| Crystal | Symmetry | Functional | Result |
|---|---|---|---|
| 2H-MoTe2 | P63/mmc | vdW-DF-cx | volume of the unit cell 150.8 Å³; number of atoms in the cell 6 |
| Ga₃Mg₃N₅ | R3m | DFT-HSE06 | unit-cell volume (hexagonal axes) 388.4 Å³; number of atoms in the cell 33 |
| CuAgPtCo | Pmm2 | DFT-HSE06 | conventional cell volume (4 atoms) 58.56 Å³ |
| perovskite MgGeO3 | Pnma | r²SCAN+rVV10 | unit-cell volume 182.1 Å³; number of formula units Z 4 |
| čejkaite (tetrasodium uranyl tricarbonate) | Cc | DFT-r2SCAN | unit cell volume (Z = 4) 953.0 Å³ |
| PbLi₂GeSe₄ | I4̄2m | MS0 | volume of the conventional unit cell (16 atoms) 383.3 Å³; volume per atom 23.95 Å³ |
| Co2O(AsO4) | C2/c | r²SCAN+U | cell volume (32 atoms) 372.2 Å³ |
| Zr₆ON | R32 | DFT-r2SCAN | conventional cell volume (hexagonal axes, Z = 6) 870.2 Å³ |
| Zn4S3Se | P3m1 | PET-OMAD-S (machine-learned potential) | volume of the conventional unit cell 319.8 Å³; number of formula units Z 2 |
| carbon disulphide | Cmce | rVV10 | cell volume (Z = 4) 294.1 Å³ |
| Pd₃PtFe₄ | C2/m | EAM (force field) | volume of the unit cell (16 atoms) 210.9 Å³ |
| HgSnBi2 | P42/mmc | DFT-PBEsol | unit-cell volume 440.1 Å³; number of formula units Z 4 |